First-principles data

manganese sulfide in #119
functional: AM05
unit cell volume: 78.11 Å³
number of formula units Z: 2

Cu4ScCa2Ge3 in #115
functional: DFT (r2SCAN)
unit cell volume: 179.9 Å³
number of atoms in the cell: 10

Cs2PtCl4 in P4/mmm
functional: r2SCAN+rVV10
unit cell volume: 248.8 Å³
number of atoms in the cell: 7

Cd2Ba3Sb2F4 in #139
functional: r2SCAN+rVV10
unit cell volume: 526.0 Å³
number of atoms in the cell: 22
volume per atom: 23.91 Å³